When NaLaBr4 [P2/c] is calculated with r2SCAN+rVV10, the V/N is 33.6 Å³/atom.

We ran r2SCAN+rVV10 on an orthorhombic SrZrO₃(101)/hexagonal Ru(101̄0) stack (remark: this method missed its lab check) and found that its out-of-plane ε∞ of the film is 4.28.

When Sc2MnCo3 [P-3m1] is calculated with PBEsol+DMFT, the calculated bandgap is 0.00 eV.

We ran r2SCAN on Y2Ni4Ge3P [P4mm] and found that its imaginary part of the interband dielectric function at 3 eV is 11 and its imaginary part of the interband dielectric function at 5 eV is 9.0.